DFT results

According to DFT-r2SCAN, tetragonal CuIr9Nb2 (space group P4/mmm, no. 123) has an energy above the convex hull of 61 meV/atom, an E_coh of 7.14 eV atom⁻¹, a DOS at the Fermi level of 0.72 per eV per atom, a bare Sommerfeld coefficient of 20.3 mJ/(mol K²), a crystal density of 18.91 g cm⁻³ and a formation energy with SOC of -0.392 eV atom⁻¹. According to r2SCAN+rVV10, monoclinic AuPTe2Y4 (space group P2/m, no. 10) has an energy above the convex hull of 73 meV/atom, an E_coh of 5.20 eV atom⁻¹, a DOS at the Fermi level of 0.60 per eV per atom, a bare Sommerfeld coefficient of 11.20 mJ/(mol K²), a crystal density of 6.53 g cm⁻³ and a formation energy with SOC of -1.498 eV atom⁻¹. At the DFT-r2SCAN level, Hf6IrN (space group P-1) shows an energy above the convex hull of 94 meV/atom, an E_coh of 7.00 eV atom⁻¹, a DOS at the Fermi level of 0.46 per eV per atom, a bare Sommerfeld coefficient of 8.72 mJ/(mol K²), a crystal density of 14.22 g cm⁻³ and a formation energy with SOC of -0.742 eV atom⁻¹. According to DFT-r2SCAN, orthorhombic IrMn3 (space group Cmcm, no. 63) has an energy above the convex hull of 9 meV/atom, an E_coh of 4.56 eV atom⁻¹, a DOS at the Fermi level of 0.43 per eV per atom, a bare Sommerfeld coefficient of 4.04 mJ/(mol K²), a crystal density of 10.56 g cm⁻³ and a formation energy with SOC of -0.348 eV atom⁻¹. Experiment gives IrMn3 (L12 (AuCu3 type), Pm-3m) a density of 11070 kg/m³. According to DFT-r2SCAN, TiMnRuGe (space group I-4m2) has an energy above the convex hull of 150 meV/atom, an E_coh of 4.97 eV atom⁻¹, a DOS at the Fermi level of 0.29 per eV per atom, a bare Sommerfeld coefficient of 2.76 mJ/(mol K²) and a crystal density of 8.18 g cm⁻³. At the DFT-r2SCAN level, trigonal NiSr2Zn6 (space group P-3m1, no. 164) shows an energy above the convex hull of 116 meV/atom, an E_coh of 2.04 eV atom⁻¹, a DOS at the Fermi level of 0.44 per eV per atom, a bare Sommerfeld coefficient of 9.45 mJ/(mol K²) and a crystal density of 5.89 g cm⁻³. At the DFT-r2SCAN level, tetragonal Co9FeNb2 (space group P4/mmm, no. 123) shows an energy above the convex hull of 84 meV/atom, an E_coh of 5.00 eV atom⁻¹, a DOS at the Fermi level of 0.47 per eV per atom, a bare Sommerfeld coefficient of 13.2 mJ/(mol K²) and a crystal density of 9.14 g cm⁻³. According to DFT-r2SCAN, orthorhombic AuCuTa2 (space group Pmm2, no. 25) has an energy above the convex hull of 78 meV/atom, an E_coh of 5.84 eV atom⁻¹, a DOS at the Fermi level of 0.45 per eV per atom, a bare Sommerfeld coefficient of 4.28 mJ/(mol K²), a crystal density of 15.87 g cm⁻³ and a formation energy with SOC of -0.052 eV atom⁻¹.